DFT results

formula & symmetry & functional & remark & relative energy (rutile phase = 0) [meV/atom] \\
\hline
beta-cristobalite SiO2 & I-42d & BKS (force field) & doubtful & 134.7 \\
anatase-type SnO2 & - & MACE-MPA-0 (machine-learned potential) & - & 74.41 \\
GeO2 & Fm-3m & rigid-ion Morse (force field) & - & 756.6 \\